DFT results

Calculations on free carriers (electrons) in CsTh2(PO4)3 [C2/c, monoclinic] with r²SCAN+SOC (remark: The electrons are so heavy that they may hop rather than move in bands, which the calculation assumes) yield a maximum PF/τ at room temperature of 1.6 ×10¹⁰ W/(m K² s), a maximum PF/τ at 600 K of 1.4 ×10¹⁰ W/(m K² s) and a maximum PF/τ at 900 K of 1.3 ×10¹⁰ W/(m K² s).
Calculations on holes in LiNO3 [R-3c] with r²SCAN+SOC yield a maximum PF/τ at room temperature of 43 ×10¹⁰ W/(m K² s), a maximum PF/τ at 600 K of 54 ×10¹⁰ W/(m K² s) and a maximum PF/τ at 900 K of 56 ×10¹⁰ W/(m K² s).
Calculations on electrons in Rb3(B12H12)Br [R-3m] with HSE06+SOC yield a maximum PF/τ at room temperature of 2.7 ×10¹⁰ W/(m K² s), a maximum PF/τ at 600 K of 7.5 ×10¹⁰ W/(m K² s) and a maximum PF/τ at 900 K of 14 ×10¹⁰ W/(m K² s).
Calculations on free carriers (electrons) in Ba3(BO3)(PO4) [P63mc, hexagonal] with HSE06+SOC yield a maximum PF/τ at room temperature of 3.5 ×10¹⁰ W/(m K² s), a maximum PF/τ at 600 K of 8.2 ×10¹⁰ W/(m K² s) and a maximum PF/τ at 900 K of 12 ×10¹⁰ W/(m K² s).